Computed values

Bi₂Pb₂Se₅ [P3̄m1] was studied in DFT-HSE06, where its calculated band gap equals 0.8 eV. Within vdW-DF-C09, L10-ordered MnIr (+2.25% [001] uniaxial strain) is found to have a calculated band gap of 0.0 eV. BiSn₂Pt₉ [P4/mmm] was studied in DFT-r2SCAN, where its calculated band gap equals 0.0 eV. La3ErO6 [R-3] was studied in DFT-HSE06 (remark: 4f levels left out), where its calculated band gap equals 5.4 eV. Within DFT-HSE06, Ag2ZnO4 [Fd-3m] (on the lattice of Cu2ZnO4) (remark: doubtful: a missing or small moment may come from starting with too little spin, or none) is found to have a calculated band gap of 0.0 eV. Within DFT-HSE06, VBr4 [P-42m] is found to have a calculated band gap of 1.8 eV. Within DFT-HSE06, AlAgGeTe₄ [I4̄] is found to have a calculated band gap of 1.1 eV. Within DFT-HSE06, Mn₄La₂Ra₂O₁₁ [Cmmm] is found to have a calculated band gap of 1.6 eV.